formula	space group	theory	formation enthalpy [eV atom⁻¹]
Mg3Ga4Al7	C2/m, no. 12	r2SCAN	-0.01
ZnInAsSe	R3m, no. 160	r2SCAN+rVV10	-0.55
Mg2CdTe3	Cc, no. 9	r2SCAN	-0.89
IrPd	I4_1/amd, no. 141	SevenNet-0 (machine-learned potential)	0.14